Calculated properties

With r2SCAN, we obtain for Ga2SeS2 (Cc, No. 9) a calculated non-polar reference's band gap of 2.13 eV.